Computed values

MgPd<sub>2</sub>Cu [#225] by DFT-r2SCAN -> enthalpy of formation -0.48 eV per atom
Li<sub>2</sub>PdO<sub>3</sub> [#12] by DFT-r2SCAN -> volumetric mass density 5.18 g/cm^3, energy above the convex hull of competing phases -82 meV atom⁻¹, atomization energy per atom 4.07 eV per atom